Calculated properties

r2SCAN+rVV10 gives CsCdAmTe3 (space group Cmcm) a states at Fermi level with spin-orbit coupling of 0.50 per eV per atom.

r²SCAN gives ScCuZn (space group #187) a nearest neighbours (Cu–Zn) of 2.46 Å and a nearest neighbours (Sc–Cu) of 2.90 Å.

HSE gives KNaAu$_2$O$_4$ (space group #12) a calculated band gap of 2.99 eV.

HSE06 + spin-orbit coupling predicts that holes in Ag$_2$CdSnTe$_4$ (space group #121) has a highest power factor over relaxation time (300 K) of 4.9 ×10¹⁰ W/(m K² s), a highest power factor over relaxation time (600 K) of 15 ×10¹⁰ W/(m K² s) and a highest power factor over relaxation time (900 K) of 30 ×10¹⁰ W/(m K² s).

r2SCAN + spin-orbit coupling gives ZnScRhO$_4$ (space group #74) (remark: The undoped crystal's own electrons and holes change the coefficient by 10 μV/K or more up to 10¹⁸ per cm³ at 900 K, and the second set's often at heavier doping and lower temperature too. Those values hang on the gap, and on giving electrons and holes the same relaxation time. r2SCAN usually makes a gap too narrow. HSE06 gives these bands a gap of 2.66 eV) a undoped Seebeck coefficient with scattering by density of states (600 K) of -966 μV/K and a undoped Seebeck coefficient with scattering by density of states (900 K) of -657 μV/K.

r2SCAN+rVV10 predicts that TlAcSeS (space group R3m) has an energy above hull of 49 meV/atom, a cohesive energy of 4.67 eV/atom, a density of 6.97 g/cm³ and a formation energy with spin-orbit coupling of -1.641 eV/atom.

rVV10 gives PSeCl (space group P3m1) a mean electron mass of 0.38 m_e.

GGA-PBEsol gives AgTaCl6 (space group R-3) (at 1 GPa) a volume of 23.1 Å³/atom.

r²SCAN predicts that ZrPdZn$_{11}$ (space group #12) has a unscreened plasma energy of free electrons of 5.03 eV, a least unscreened plasma energy over polarisations of 4.40 eV, a lowest plasmon of 12.99 eV, a plasmonic quality −ε1/ε2 at 633 nm of 0.15, a sunlight absorbed by an opaque piece of 36 % and a daylight through a 10 nm film of 23 %.

r2SCAN+rVV10 gives Ir(111) on Rb$_2$SnCl$_6$(111) (remark: this method failed a lab check: work of separation) a work of separation of 0.408 J/m².

HSE03 predicts that SrMgPdGe$_2$ (space group #119) (+3% shear deformation between [100] and [001]) has a calculated band gap of 0.00 eV.

r²SCAN gives Hf2AlBi3 (space group P-4m2) a reflectance (450 nm) of 50 %, a reflectance (550 nm) of 50 %, a reflectance (633 nm) of 46 % and a reflectance (650 nm) of 46 %.

r2SCAN+rVV10 gives CuTe (space group P-3m1) a states at Fermi level with spin-orbit coupling of 0.52 per eV per atom.

r2SCAN+rVV10 gives C$_8$H$_4$ClN$_2$OTl (space group #14) an elastic constant (C11) of 18.5 GPa, an elastic constant (C12) of 7.2 GPa, an elastic constant (C13) of 8.0 GPa, an elastic constant (C22) of 29.3 GPa, an elastic constant (C23) of 13.7 GPa and an elastic constant (C33) of 26.6 GPa.

r²SCAN gives InAl$_2$F$_9$ (space group #150) a vibrational free energy (50 K) of 64 meV/atom, a vibrational free energy (100 K) of 62 meV/atom, a vibrational free energy (200 K) of 53 meV/atom, a vibrational free energy (298 K) of 37 meV/atom, a vibrational free energy (600 K) of -51 meV/atom and a vibrational free energy (1000 K) of -224 meV/atom.

r²SCAN predicts that Ca6In2N (space group Fm-3m) (remark: elastically unstable) has a density of 3.18 g/cm³.

r²SCAN predicts that Sc$_5$Pt$_3$ (space group #193) has a density of 8.66 g/cm³, an energy above competing phases of 29 meV/atom, a cohesive energy of 5.73 eV/atom and a states at Fermi level of 0.91 per eV per atom.

HSE predicts that Zn$_2$GeSiN$_4$ (space group #82) has an electronic permittivity of 4.91, a refractive index of 2.21, a birefringence of 0.007, a reflectance below the gap of 0.143 and an electronic polarisability of 11.6 Å³ per formula unit.

r²SCAN predicts that Hf$_2$MoGa (space group #123) has a mean interband ε2 from 800 to 2500 nm of 24.

r2SCAN+rVV10 gives Li$_3$Pb$_2$NpSe$_6$ (space group #12) a volume of 23.9 Å³/atom.

HSE predicts that Bi2MnScO6 (space group C2/c) (remark: with spin-orbit coupling) has an energy above competing phases of 56 meV/atom.

r2SCAN+rVV10 gives BaLaAuSe2S (space group Cmcm) a mean on site force constant (Ba) of 60 N/m, a mean on site force constant (La) of 119 N/m, a mean on site force constant (Au) of 42 N/m, a mean on site force constant (Se) of 83 N/m and a mean on site force constant (S) of 93 N/m.

r²SCAN gives Y$_4$TiSi$_2$O$_9$F$_6$ (space group #63) (temp. 600 K) a lattice thermal conductivity (a) of 2.5 W/(m K), a lattice thermal conductivity (b) of 2.3 W/(m K) and a lattice thermal conductivity (c) of 2.9 W/(m K).

HSE gives the α-praseodymium metaborate(110) surface (outermost layer O, subsurface O and B, from the bulk band edges) (remark: 4f levels left out) a surface ionization energy of 8.76 eV.